Calculated properties

crystal; space group; method; mean interatomic distance between aluminum and its 4 nearest neighbouring atoms [angstrom]; mean interatomic distance between boron and its 4 nearest neighbouring atoms [angstrom]
GaAl2BSb4; Pm; DFT-r2SCAN; 2.658; 2.372